Simulation summary

| compound | space group | case | functional | minimum optical phonon frequency ω_min at the Γ point (imaginary modes negative) [cm-1] |
|---|---|---|---|---|
| TiBaP₂S₈ | P-3, no. 147 | +4.5% biaxial strain in the (0001) plane, other dimensions held | r²SCAN | 35.10 |